Cs2Rb2IBr3 in Cm by r2SCAN -> avg. distance from Br to its 6 NNs 3.594 Å, avg. distance from I to its 6 NNs 3.717 Å